Computed values

Formula; Symmetry; Case; Functional; Result
V₄CAs₃; P6₃/mmc; spin-orbit: if heavy; linear response in r2SCAN; electron-phonon coupling constant λ 0.31
CuAuIn2Te4; I-4; -; r2SCAN+rVV10; "rms atomic displacement of copper per Cartesian direction at 0 K 0.054 angstrom; rms atomic displacement of gold per Cartesian direction at 0 K 0.049 angstrom; rms atomic displacement of indium per Cartesian direction at 0 K 0.044 angstrom; rms atomic displacement of tellurium per Cartesian direction at 0 K 0.041 angstrom"